Calculated properties

CuReO4 (Cmcm) by r²SCAN => volume of the unit cell 327.8 Å³, number of atoms in the cell 24
Heusler AlHfPd2 by HSEsol => conventional cell volume 255.2 Å³, number of atoms in the cell 16, volume per atom 15.95 Å³
bismuth copper rhodium oxide (Bi2CuRhO6) (P21/c) by r2SCAN+U => volume of the conventional unit cell 249.0 Å³, number of formula units Z 2, volume per atom 12.45 Å³
BaVS3 (P63/mmc) by GGA-PBEsol => unit cell volume 209.2 Å³, number of formula units Z 2
hafnium tungsten titanium oxide (HfWTi2O8) (Cmm2) by SevenNet-0 (machine-learned potential) => cell volume (24 atoms) 279.2 Å³, volume per atom 11.63 Å³
thallium copper selenide (TlCu4Se3) (P4/mmm) by r²SCAN => unit cell volume (Z = 1) 155.3 Å³
GaIrRuCa2Si (Pmm2) by HSE06 => conventional cell volume 124.8 Å³, number of formula units Z 1
CoFeTe3O8 (C2) by PBE+U => volume of the unit cell (52 atoms) 805.0 Å³
n = 2 Ruddlesden–Popper Ti2Sr3O7 by HSE06 => unit cell volume 308.4 Å³, number of atoms in the cell 24
tetragonal scheelite VBiO4 by HSE06 => cell volume 304.2 Å³, number of atoms in the cell 24
cobalt nickel gold nitride (CoNi2AuN) (P4/mmm) by r²SCAN => unit-cell volume 55.70 Å³, number of formula units Z 1
lutetium copper silicide (LuCu2Si2) (I4/mmm) by GGA-PBEsol => volume of the conventional unit cell 148.2 Å³, number of atoms in the cell 10